A fluorine-for-selenium substitution in PRuSe (P2_1/c, #14) was studied in r2SCAN with HSE06 band edges, where its unpaired electron number in the q = +1 state equals 0.00, its unpaired electron number in the q = 0 state equals 1 and its unpaired electron number in the q = -1 state equals 0.00.
Within r2SCAN with HSE06 band edges, interstitial O in gamma-Ca2SiO4 (Pnma) is found to have an unpaired electron number in the q = +1 state of 1, an unpaired electron number in the q = 0 state of 0.00, an unpaired electron number in the q = -1 state of 1 and an unpaired electron number in the q = -2 state of 0.00.
Interstitial silicon in triclinic CaO5Si2 was studied in r2SCAN with HSE06 band edges, where its unpaired electron number in the q = +4 state equals 0.00, its unpaired electron number in the q = +3 state equals 1, its unpaired electron number in the q = +2 state equals 0.00, its unpaired electron number in the q = +1 state equals 1, its unpaired electron number in the q = 0 state equals 0.00 and its unpaired electron number in the q = -1 state equals 1.
A cadmium vacancy in CdCu2S2Se2Si (C2, #5) was studied in r2SCAN with HSE06 band edges (remark: further charges may be stable), where its unpaired electron number in the q = -1 state equals 1 and its unpaired electron number in the q = -2 state equals 0.00.